monoclinic LiLuO2 in #12 | r2SCAN | crystallographic density D_x: 7.52 g/cm^3 | decomposition energy (negative if stable): 28 meV/atom | cohesive energy: 6.05 eV/atom
hexagonal ScNbN2 in #194 | r2SCAN+rVV10 | crystallographic density D_x: 6.41 g/cm^3 | decomposition energy (negative if stable): -111 meV/atom | cohesive energy: 7.10 eV/atom